With r²SCAN, we obtain for YZr3Al8 intermetallic (R3m, no. 160) an energy above hull of 22 meV/atom, a cohesive energy of 4.74 eV/atom, a states at Fermi level of 0.40 per eV per atom, an unenhanced Sommerfeld coefficient of 11.4 mJ/(mol K²) and a density of 4.40 g/cm³.
Calculations on YMg2GaGe2 (Pmc21) with r²SCAN yield an energy above hull of 130 meV/atom, a cohesive energy of 3.44 eV/atom, a states at Fermi level of 0.39 per eV per atom, an unenhanced Sommerfeld coefficient of 5.46 mJ/(mol K²) and a density of 4.80 g/cm³.
With r²SCAN, we obtain for NdRh3Si2 (Imma) an energy above hull of 0.0 meV/atom, a states at Fermi level of 0.16 per eV per atom, an unenhanced Sommerfeld coefficient of 2.28 mJ/(mol K²) and a density of 8.73 g/cm³.
Calculations on SrCaAgAu intermetallic (F-43m, no. 216) with r²SCAN yield an energy above hull of 74 meV/atom, a cohesive energy of 3.05 eV/atom, a states at Fermi level of 0.69 per eV per atom, an unenhanced Sommerfeld coefficient of 6.56 mJ/(mol K²), a density of 6.83 g/cm³ and a formation energy with spin-orbit coupling of -0.507 eV/atom.
With r2SCAN+rVV10, we obtain for BaTeSe2 (C222, no. 21) an energy above hull of 117 meV/atom, a cohesive energy of 3.66 eV/atom, a states at Fermi level of 0.18 per eV per atom, an unenhanced Sommerfeld coefficient of 1.68 mJ/(mol K²), a density of 4.94 g/cm³ and a formation energy with spin-orbit coupling of -1.127 eV/atom.
Calculations on Mg5Zr (C2/m) with r²SCAN yield an energy above hull of 42 meV/atom, a cohesive energy of 2.34 eV/atom, a states at Fermi level of 0.47 per eV per atom, an unenhanced Sommerfeld coefficient of 6.66 mJ/(mol K²) and a density of 2.63 g/cm³.
With r²SCAN, we obtain for PuNiGa (P-62m) an energy above hull of 0.0 meV/atom, a cohesive energy of 4.08 eV/atom, a states at Fermi level of 0.83 per eV per atom, an unenhanced Sommerfeld coefficient of 5.85 mJ/(mol K²), a density of 11.75 g/cm³ and a formation energy with spin-orbit coupling of -0.526 eV/atom.
With r²SCAN, we obtain for Fe5Co (P2/m) an energy above hull of 22 meV/atom, a cohesive energy of 4.74 eV/atom, a states at Fermi level of 0.57 per eV per atom, an unenhanced Sommerfeld coefficient of 7.98 mJ/(mol K²) and a density of 8.10 g/cm³.
With r²SCAN, we obtain for the scandium nickel aluminum silicide Sc2Ni4AlSi3 (P-4m2, no. 115) an energy above hull of 34 meV/atom, a cohesive energy of 5.20 eV/atom, a states at Fermi level of 0.56 per eV per atom, an unenhanced Sommerfeld coefficient of 13.2 mJ/(mol K²) and a density of 5.21 g/cm³.
With r²SCAN, we obtain for Nb2Rh5Pt5 intermetallic (C2/m, no. 12) an energy above hull of 5 meV/atom, a cohesive energy of 6.19 eV/atom, a states at Fermi level of 0.85 per eV per atom, an unenhanced Sommerfeld coefficient of 24.0 mJ/(mol K²), a density of 15.58 g/cm³ and a formation energy with spin-orbit coupling of -0.476 eV/atom.
Calculations on the calcium indium germanide CaIn2Ge (P4/mmm, no. 123) with r²SCAN yield an energy above hull of 118 meV/atom, a cohesive energy of 3.03 eV/atom, a states at Fermi level of 0.42 per eV per atom, an unenhanced Sommerfeld coefficient of 3.92 mJ/(mol K²) and a density of 5.96 g/cm³.
Calculations on the holmium iridium germanide HoIrGe2 (Immm, no. 71) with r²SCAN (remark: 4f levels left out) yield an energy above hull of 0.0 meV/atom, a states at Fermi level of 0.28 per eV per atom, an unenhanced Sommerfeld coefficient of 2.64 mJ/(mol K²), a density of 11.15 g/cm³ and a formation energy with spin-orbit coupling of -0.870 eV/atom.
Calculations on Y2CoCuAl4 (Amm2) with r²SCAN yield an energy above hull of 14 meV/atom, a cohesive energy of 4.42 eV/atom, a states at Fermi level of 0.41 per eV per atom, an unenhanced Sommerfeld coefficient of 7.76 mJ/(mol K²) and a density of 4.73 g/cm³.
Calculations on Zr3Co2In3 (P-62m) with r²SCAN yield an energy above hull of 0.0 meV/atom, a cohesive energy of 4.61 eV/atom, a states at Fermi level of 0.50 per eV per atom, an unenhanced Sommerfeld coefficient of 9.44 mJ/(mol K²) and a density of 8.01 g/cm³.
Calculations on Sr2RhPdGa4 intermetallic (Amm2, no. 38) with r²SCAN yield an energy above hull of 50 meV/atom, a cohesive energy of 3.72 eV/atom, a states at Fermi level of 0.45 per eV per atom, an unenhanced Sommerfeld coefficient of 8.40 mJ/(mol K²) and a density of 6.40 g/cm³.
With r2SCAN+rVV10, we obtain for the barium platinum gold antimonide Ba2PtAu3Sb4 (P-4m2, no. 115) an energy above hull of 110 meV/atom, a cohesive energy of 4.00 eV/atom, a states at Fermi level of 0.39 per eV per atom, an unenhanced Sommerfeld coefficient of 9.2 mJ/(mol K²), a density of 9.96 g/cm³ and a formation energy with spin-orbit coupling of -0.680 eV/atom.
With r²SCAN, we obtain for the molybdenum chromium silicide MoCrSi4 (P4/mmm, no. 123) an energy above hull of 21 meV/atom, a cohesive energy of 4.98 eV/atom, a states at Fermi level of 0.06 per eV per atom, an unenhanced Sommerfeld coefficient of 0.84 mJ/(mol K²) and a density of 5.75 g/cm³.
Calculations on Zr2V2Ru intermetallic (I4/mmm, no. 139) with r²SCAN yield an energy above hull of 66 meV/atom, a cohesive energy of 5.66 eV/atom, a states at Fermi level of 0.66 per eV per atom, an unenhanced Sommerfeld coefficient of 7.75 mJ/(mol K²) and a density of 7.42 g/cm³.
Calculations on CeAg3Br2Cl6 (C2/m, no. 12) with r2SCAN+rVV10 yield an energy above hull of 33 meV/atom, a cohesive energy of 3.29 eV/atom, a states at Fermi level of 0.58 per eV per atom, an unenhanced Sommerfeld coefficient of 16.4 mJ/(mol K²) and a density of 4.49 g/cm³.
Calculations on the potassium chromium zirconium sulfide K2CrZr2S6 (C2/m, no. 12) with r²SCAN yield an energy above hull of 19 meV/atom, a cohesive energy of 4.74 eV/atom, a states at Fermi level of 0.34 per eV per atom, an unenhanced Sommerfeld coefficient of 8.7 mJ/(mol K²) and a density of 3.22 g/cm³.
Calculations on the uranium hafnium sulfide UHf2S6 (C2/m, no. 12) with r2SCAN+rVV10 yield an energy above hull of 66 meV/atom, a cohesive energy of 5.94 eV/atom, a states at Fermi level of 0.28 per eV per atom, an unenhanced Sommerfeld coefficient of 5.85 mJ/(mol K²), a density of 5.99 g/cm³ and a formation energy with spin-orbit coupling of -1.739 eV/atom.
With r²SCAN, we obtain for the titanium molybdenum carbide TiMoC2 (R3m, no. 160) an energy above hull of 53 meV/atom, a cohesive energy of 6.96 eV/atom, a states at Fermi level of 0.05 per eV per atom, an unenhanced Sommerfeld coefficient of 0.44 mJ/(mol K²) and a density of 6.79 g/cm³.
With r²SCAN, we obtain for the magnesium rhodium aluminum germanide Mg3RhAl3Ge2 (P-62m, no. 189) an energy above hull of 75 meV/atom, a cohesive energy of 3.65 eV/atom, a states at Fermi level of 0.42 per eV per atom, an unenhanced Sommerfeld coefficient of 8.82 mJ/(mol K²) and a density of 4.28 g/cm³.
With r²SCAN, we obtain for Mg4InGa15 intermetallic (P4/mmm, no. 123) an energy above hull of 94 meV/atom, a cohesive energy of 2.59 eV/atom, a states at Fermi level of 0.32 per eV per atom, an unenhanced Sommerfeld coefficient of 14.8 mJ/(mol K²) and a density of 5.71 g/cm³.
With r²SCAN, we obtain for IrPdSn2 intermetallic (Pmc2_1, no. 26) an energy above hull of 0.0 meV/atom, a cohesive energy of 4.83 eV/atom, a states at Fermi level of 0.26 per eV per atom, an unenhanced Sommerfeld coefficient of 2.44 mJ/(mol K²), a density of 11.48 g/cm³ and a formation energy with spin-orbit coupling of -0.373 eV/atom.
Calculations on the lithium manganese nickel germanide LiMnNiGe (F-43m, no. 216) with r²SCAN yield an energy above hull of 8 meV/atom, a cohesive energy of 3.68 eV/atom, a states at Fermi level of 0.17 per eV per atom, an unenhanced Sommerfeld coefficient of 1.60 mJ/(mol K²) and a density of 6.53 g/cm³.
Calculations on Hf4C2TeSe (P-6m2, no. 187) with r²SCAN yield an energy above hull of 16 meV/atom, a cohesive energy of 6.80 eV/atom, a states at Fermi level of 0.17 per eV per atom, an unenhanced Sommerfeld coefficient of 3.12 mJ/(mol K²), a density of 11.74 g/cm³ and a formation energy with spin-orbit coupling of -1.115 eV/atom.
Calculations on Y4GeTe4 (C2/m) with r2SCAN+rVV10 yield an energy above hull of 0.0 meV/atom, a cohesive energy of 5.07 eV/atom, a states at Fermi level of 0.014 per eV per atom, an unenhanced Sommerfeld coefficient of 0.27 mJ/(mol K²), a density of 5.56 g/cm³ and a formation energy with spin-orbit coupling of -1.572 eV/atom.
Calculations on the barium gallium silicide BaGaSi (P-6m2, no. 187) with r²SCAN yield an energy above hull of 0.0 meV/atom, a cohesive energy of 3.74 eV/atom, a states at Fermi level of 0.40 per eV per atom, an unenhanced Sommerfeld coefficient of 2.82 mJ/(mol K²) and a density of 4.87 g/cm³.
Calculations on RhPd (R-3m) with r²SCAN yield an energy above hull of 44 meV/atom, a cohesive energy of 4.73 eV/atom, a states at Fermi level of 1.75 per eV per atom, an unenhanced Sommerfeld coefficient of 8.24 mJ/(mol K²) and a density of 12.14 g/cm³.
With r²SCAN, we obtain for YNiCuSn2 intermetallic (I-4m2, no. 119) an energy above hull of 102 meV/atom, a cohesive energy of 4.23 eV/atom, a states at Fermi level of 0.39 per eV per atom, an unenhanced Sommerfeld coefficient of 4.55 mJ/(mol K²), a density of 7.46 g/cm³ and a formation energy with spin-orbit coupling of -0.391 eV/atom.
Calculations on Cu5Zn6 intermetallic (Immm, no. 71) with r²SCAN yield an energy above hull of 37 meV/atom, a cohesive energy of 2.65 eV/atom, a states at Fermi level of 0.29 per eV per atom, an unenhanced Sommerfeld coefficient of 7.5 mJ/(mol K²) and a density of 8.23 g/cm³.